Calculated properties

SrBi4Ta2O11Te in Pmc2_1, gap: HSE06, wavelength: 248, period: 100, width: 30, height: 180
functional: Meep, on r2SCAN with the gap of HSE06
ER of the wire-grid polarizer (WGP) at 248 nm: 61.4 dB
pass-axis transmittance of the wire grid at 248 nm: 34 %